## wurtzite MgSe (P63mc), type: rock salt
the RPA on a second structure type (on r2SCAN's orbitals) results
ΔE_RPA (rock salt − this phase): -7 meV atom⁻¹